compound  space group  method  result
Ni4 Pt5  P1  DFT-r2SCAN  absolute local spin moment on Ni including SOC 0.99 Bohr magnetons; absolute local spin moment on Pt including SOC 0.30 Bohr magnetons; net spin magnetic moment including spin–orbit interaction 5.11 μB per formula unit
Cl5 Cu1 K1 Tl2  Ibam  r2SCAN+rVV10  absolute local spin moment on Cu including SOC 0.52 Bohr magnetons
Cl2 Cu3 O6 Te2  C2/m  r2SCAN+rVV10  absolute local spin moment on Cu including SOC 0.62 Bohr magnetons
Au2 Ga1 Ti3  P4/mmm  DFT-r2SCAN  absolute local spin moment on Ti including SOC 0.75 Bohr magnetons; net spin magnetic moment including spin–orbit interaction 0.74 μB per formula unit
InIrO4  P21/c  DFT-r2SCAN  absolute local spin moment on Ir including SOC 0.49 Bohr magnetons
K3 Np2 O9 Tl1  P-3m1  DFT-r2SCAN  absolute local spin moment on Np including SOC 0.95 Bohr magnetons
Ti2NiIr2CuGa2  P-4m2  DFT-r2SCAN  absolute local spin moment on Ni including SOC 0.75 Bohr magnetons
Ir1 Ni2 Si1  Fmmm  DFT-r2SCAN  absolute local spin moment on Ni including SOC 0.37 Bohr magnetons; absolute local spin moment on Ir including SOC 0.16 Bohr magnetons; net spin magnetic moment including spin–orbit interaction 0.81 μB per formula unit
Br6 Np1 Rb1 Sr1  P-31c  r2SCAN+U  absolute local spin moment on Np including SOC 3.65 Bohr magnetons; net spin magnetic moment including spin–orbit interaction 3.88 μB per formula unit
CuFeTeO6  P42nm  r2SCAN+U  absolute local spin moment on Cu including SOC 0.99 Bohr magnetons; absolute local spin moment on Fe including SOC 3.94 Bohr magnetons; net spin magnetic moment including spin–orbit interaction 3.00 μB per formula unit
Mn3 Pt12 Zr1  P4/mmm  DFT-r2SCAN  absolute local spin moment on Mn including SOC 4.08 Bohr magnetons; net spin magnetic moment including spin–orbit interaction 13.68 μB per formula unit
cobalt(II) iodate  P2_1  DFT-r2SCAN  absolute local spin moment on Co including SOC 2.56 Bohr magnetons; net spin magnetic moment including spin–orbit interaction 3.00 μB per formula unit
Br6 In2 U1  P2_1/c  r2SCAN+U  absolute local spin moment on U including SOC 1.85 Bohr magnetons; net spin magnetic moment including spin–orbit interaction 1.90 μB per formula unit
Cl6 Cu2 Np1  P2_1/c  r2SCAN+rVV10  absolute local spin moment on Np including SOC 2.78 Bohr magnetons; net spin magnetic moment including spin–orbit interaction 2.87 μB per formula unit
I6 In2 K1 Np1  R3  r2SCAN+rVV10  absolute local spin moment on Np including SOC 3.72 Bohr magnetons; net spin magnetic moment including spin–orbit interaction 3.89 μB per formula unit
Mn2RuSn  I-4m2  DFT-r2SCAN  absolute local spin moment on Mn including SOC 3.79 Bohr magnetons